- GeSe (space group R3̄m): r2SCAN+rVV10 lowest ω_opt(Γ) (< 0 if imaginary) 69.22 cm^-1
- Ca₂Pt₃Si₅ (space group Ibam): r²SCAN lightness (L*) 72, CIE a* 5, yellowness (b*) 3, C* (CIELAB color) 6
- PdPt₄Au (space group P4/mmm): r²SCAN lightness (L*) 88, CIE a* 0.00, yellowness (b*) 5, C* (CIELAB color) 5
- SrCaSmBiO₆ (space group P1̄): HSE06 (remark: 4f levels left out) calculated minimum direct band gap 3.87 eV
- YMn₆Ge₆ (space group P6/mmm): PBEsol plasma energy of the carriers of each spin 1.1 eV, density of states at the Fermi level per spin 0.17 per eV per atom, electron–phonon coupling constant λ for each spin channel 0.16, λtr (each spin) 0.15
- CaZrO₃ (space group Pbam): r²SCAN B0 163 GPa [measured: CaZrO3 (Pnma): bulk modulus 154 GPa]
- Lu₂CuPo₂O₆(SO₄)₂ (space group P1̄): r2SCAN+U site-resolved magnetic moment (Cu) 0.70 μB
- C15 HfCo₂ (space group Fd3̄m): r²SCAN site-resolved magnetic moment (Hf) -0.28 μB, site-resolved magnetic moment (Co) 1.34 μB
- La₆BiSb₃Te₂ (space group C2/m): r2SCAN+rVV10 average QTAIM charge of La 1.56 e, average QTAIM charge of Bi -1.58 e, average QTAIM charge of Sb -1.68 e, average QTAIM charge of Te -1.38 e
- CsRb₂NpBr₈ (space group P2/m): r2SCAN+rVV10 unsigned on-site spin magnetic moment (Np, w/ SOC) 2.79 μB
- Y₅BTe₄ (space group I4): r2SCAN+rVV10 rigidity modulus 37.5 GPa, modulus of elasticity 93.9 GPa, Poisson ratio (ν) 0.25, mass density 5.88 g/cm^3, bulk modulus (K) 63.2 GPa, universal anisotropy 0.50
- Ba₄Mn₃HfO₁₂ (space group R3̄m), T/K = 600: r2SCAN+U median phonon MFP for thermal transport 17 nm, median group speed of heat-conducting phonon modes 2.8 km/s, median lifetime of the phonons responsible for heat conduction 6.3 ps
- LiCdIrH6 (space group F-43m): r²SCAN average volume per atom 8.7 Å3/atom
- VMnCoGa (space group P4̄3m): r²SCAN rigidity modulus 96.6 GPa, modulus of elasticity 217 GPa, Poisson ratio (ν) 0.12, mass density 7.92 g/cm^3, bulk modulus (K) 96.4 GPa, universal anisotropy 0.84
- rutile HfO2 (space group P42/mnm), N on O's site: r2SCAN with HSE06 band edges (remark: further charges may be stable) zero-phonon line for electron capture in charge state 0 3.73 eV
- SrSnO2 (space group P21/c): r²SCAN magnetization M 0.00 μ_B/atom
- InSiCN (space group P3m1): HSE06 calculated band gap 2.72 eV
- Al₃O₃N (space group R3̄m): r²SCAN largest ωLO among the polar modes 999 cm^-1
- LiHoO2 (space group P21/c), holes: HSE06 thermoelectric power (TEP) at 600 K with doping of 1e+18 per cubic centimetre 811 μV K⁻¹, thermoelectric power (TEP) at 600 K with doping of 1e+19 per cubic centimetre 612 μV K⁻¹, thermoelectric power (TEP) at 600 K with doping of 1e+20 per cubic centimetre 414 μV K⁻¹, thermoelectric power (TEP) at 600 K with doping of 1e+21 per cubic centimetre 216 μV K⁻¹
- Ba₇In₃O₂ (space group Cmmm): r²SCAN bulk modulus (K) 32.7 GPa
- BaAl₂Te₄ (space group I422): r2SCAN+rVV10 and r2SCAN (remark: signs depend on the cell's orientation) piezoelectric matrix element d14 (strain-charge form) -4.3 pC/N
- Ba₃(BO₃)As (space group P6₃/mmc), Si replacing B: r2SCAN with HSE06 band edges ε(−/0) − Ev 1.17 eV, Ec − ε(−/0) 1.13 eV
- InGaAs₂ (space group I4̄2d), (110) surface plane, terminated by As over InGa, from the bulk band edges: r2SCAN+rVV10 E_vac − E_VBM 5.11 eV
- tetragonal BaS₃(101) on top of tetragonal AgAuF₄(112): r2SCAN+rVV10 separation work 1.02 J m-2, shortest interfacial contact distance 2.43 angstrom, interface dipole barrier -2.18 eV